DFT results

vdW-DF3-opt1 predicts that wurtzite ZnTe (P63mc) has a unit cell volume of 112.7 Å³ and a number of atoms in the cell of 4.
HSE gives ZrNiCu4 (F-43m) a volume of the conventional unit cell of 317.4 Å³, a number of formula units Z of 4 and a volume per atom of 13.22 Å³.
PBE+D3(BJ) predicts that SSe5V2Zr (P3m1) has a cell volume (Z = 1) of 181.8 Å³.
rev-vdW-DF2 gives PRu (Cmcm) a unit cell volume (8 atoms) of 121.6 Å³.
r²SCAN gives 1T-PtS2 (P-3m1) a unit cell volume of 61.23 Å³, a number of formula units Z of 1 and a volume per atom of 20.41 Å³.
PET-OMat-S+D3(BJ) (machine-learned potential) gives ScGa2Al2N5 (P-1) a conventional cell volume of 187.6 Å³ and a number of atoms in the cell of 20.
DFT-LDA gives CaCdGaSr (F-43m) a volume of the conventional unit cell of 418.6 Å³ and a number of formula units Z of 4.
r²SCAN gives Cs2Li4Mo3O12 (P1) a unit cell volume (Z = 1) of 396.3 Å³.